First-principles data

Formula  Functional  Cell volume V [Å³]  Number of formula units Z  Volume per atom [Å³]
2H delafossite CuYO2  GGA-PBE  124.8  2  15.60